Calculated properties

We ran r2SCAN+D3(BJ)-ATM on ordered Sr<sub>0.25</sub>Ca<sub>0.75</sub>S in Cmmm and found that its mean electronic relative permittivity is 4.541 and its long-wavelength refractive index (mean over directions) is 2.131.
We ran DFT-PBEsol on Fr<sub>2</sub>PI<sub>4</sub>Br in I4mm and found that its mean electronic relative permittivity is 4.238 and its long-wavelength refractive index (mean over directions) is 2.059.
When ordered In<sub>0.5</sub>Al<sub>0.5</sub>P<sub>0.75</sub>As<sub>0.25</sub> in R3m is calculated with DFT-PBEsol (remark: doubtful), the mean electronic relative permittivity is 10.09 and the long-wavelength refractive index (mean over directions) is 3.177.
We ran DFT (r2SCAN) on Al3GaSiO8 in Cm and found that its mean electronic relative permittivity is 3.037 and its long-wavelength refractive index (mean over directions) is 1.743.
We ran DFT-PBEsol on ordered In<sub>0.2</sub>Al<sub>0.8</sub>Sb in I-4 (remark: doubtful) and found that its mean electronic relative permittivity is 12.77 and its long-wavelength refractive index (mean over directions) is 3.574.
When KScSTe in R3m is calculated with r2SCAN+D3(BJ)-ATM, the mean electronic relative permittivity is 6.578 and the long-wavelength refractive index (mean over directions) is 2.565.